DFT results

cubic MgAu2Ga in Fm-3m, cubic
functional: r²SCAN
ΔHf: -0.36 eV/atom

monoclinic Sc6InGaN8 in C2, monoclinic
functional: rSCAN
remark: doubtful: it includes the strain energy of another functional's geometry
ΔHf: -1.64 eV/atom

Ca4Bi2O9 in P-3c1
functional: r²SCAN
ΔHf: -2.25 eV/atom

tetragonal Mg2TiFeRh4 in P4/mmm, tetragonal
functional: r²SCAN
ΔHf: -0.62 eV/atom